Simulation summary

Q: What does r²SCAN give for Ga2Pt3Y in P6/mmm, hexagonal?
A: The optical absorption per unit volume of a small spherical particle in water between 400 and 700 nm is 22 μm²/μm³ and the optical absorption per unit volume of a small spherical particle in water between 700 and 1350 nm is 5.0 μm²/μm³.

Q: What does r²SCAN give for CuNiMg4La2 in Amm2, orthorhombic?
A: The optical absorption per unit volume of a small spherical particle in water between 400 and 700 nm is 19 μm²/μm³ and the optical absorption per unit volume of a small spherical particle in water between 700 and 1350 nm is 4.7 μm²/μm³.

Task: estimate the r²SCAN result for BaPtSn4 in Cmcm.
Answer: optical absorption per unit volume of a small spherical particle in water between 400 and 700 nm 16 μm²/μm³ and optical absorption per unit volume of a small spherical particle in water between 700 and 1350 nm 4.2 μm²/μm³

Q: What does r²SCAN give for Ga2AgMg2 in C2/m, monoclinic?
A: The optical absorption per unit volume of a small spherical particle in water between 400 and 700 nm is 9.0 μm²/μm³ and the optical absorption per unit volume of a small spherical particle in water between 700 and 1350 nm is 4.5 μm²/μm³.